{"compound": "FeB-type MnB", "space_group": "Pnma", "system": "+0.75% biaxial strain in the (010) plane", "experimental value": "unstrained MnB (Pnma): Sommerfeld coefficient 5.48 mJ/(mol K²)", "method": "PBEsol+DMFT", "linear specific heat coefficient γ [mJ/(mol K²)]": 19.238}